Calculated properties

r2SCAN with spin-orbit coupling, self-consistent predicts that WFe2CoP2 [Pmn2_1] has a self-consistent anisotropy constant K in r2SCAN of 3.83 MJ/m³ and a self-consistent anisotropy energy per magnetic atom in r2SCAN of 1.607 meV.